Computed values

crystal  space group  case  method  remark  calculated energy band gap [eV]  experiment
MgMn5Cr(PO4)6  P1  -  HSE06 hybrid DFT  -  3.05  -
BiGa2AlSe6  C2/c  -  HSE06 hybrid DFT  -  2.17  -
GaMoO4  #88  -  HSE06 hybrid DFT  -  2.11  -
W3VSe8  #187  +1.6% biaxial strain in (10-10), no Poisson relaxation  MS0  doubtful: so small a gap may close between the k-points  0.04  -
rhombohedral Sb2Se3  R-3m  -  HSE06 with spin-orbit coupling  -  0.19  Sb2Se3 (phase not stated): band gap = 1.2 eV (direct, approximate value)
LiRuF6  #148  -  M11  -  9.79  -
Tb3Al  #221  -  r2SCAN meta-GGA  4f levels left out  0.00  -
Pd3SnSe5  #146  -  optB86b-vdW  -  0.00  -
Sr3MgO4  #221  -  GW (G₀W₀@r2SCAN)  -  4.03  -
ZnTe  #186  pressure: 1 GPa  RS-DDH  -  2.20  ZnTe (sphalerite, F-43m) at ambient pressure: band gap = 2.25 eV (at Γ)
Li2AuTaTe4  #12  -  HSE06 hybrid DFT  -  0.00  -
Cs2Ce2US6  #12  -  HSE06 hybrid DFT  -  2.67  -